DFT results

Mg₂Cd₂TeSe₃ (space group C2), tellurium vacancy; r2SCAN+rVV10 with HSE06 band edges (remark: further charges may be stable); charge-state transition level (2+/0) referenced to the VBM: 1.15 eV; charge-state transition level (2+/0) under the CBM: 1.23 eV
Y₃Mg₃Cu₂Au (space group P6̄2m); DFT-r2SCAN; λ_dip (reflectance): 420 nm; dip reflectance: 49 %